At the r2SCAN+rVV10 level, LaZrSb3 in Pbcm shows a magnitude of the Zr quadrupole coupling constant of 31.5 MHz and a highest pure quadrupole resonance frequency of zirconium of 9.46 MHz.
According to HSE06 + SOC, YSiTe₃ in P3̄1m has a carrier concentration n = p in the undoped material at 600 K of 6.3e+14 per cm³ and a carrier concentration n = p in the undoped material at 900 K of 6.7e+16 per cm³.
At the r2SCAN+U shifted to the HSE06 gap level, CoFeP₂O₈ in P2₁/m shows a direct absorption onset at α = 1 μm⁻¹ of 2.96 eV, a calculated energy difference ΔE (absorption onset minus band gap) of 0.13 eV, a direct absorption onset at α = 10 μm⁻¹ of 3.04 eV, a direct absorption coefficient at 589 nm of 0.00 per μm and an ideal solar cell efficiency for a 0.5 μm thick absorber with direct absorption only of 5.3 %.
At the r2SCAN+rVV10 level, SbSe in Imm2 shows a C44 of 2.4 GPa, a C55 of 46.1 GPa and a C66 of 3.1 GPa.
According to r2SCAN, AuGeS in Pca2₁ has an interband part of Im ε(ω) at a photon energy of 3 eV of 12 and an interband part of Im ε(ω) at a photon energy of 5 eV of 6.4.
According to r2SCAN, Ni₉NbAs₂ in P4/mmm has a C11 of 295 GPa, a C12 of 163 GPa, a C13 of 157 GPa, a C33 of 277 GPa, a C44 of 79.5 GPa and a C66 of 98.3 GPa.
At the r2SCAN+U+rVV10 level, MnGdCl₆ in C2 shows an E above hull of 59 meV atom⁻¹ and a mass density of 3.34 g/cm3.
According to r2SCAN+rVV10, In₅P₃S₃ in Pmm2 (remark: without LO-TO splitting) has an ω_max(Γ) of 370 cm-1.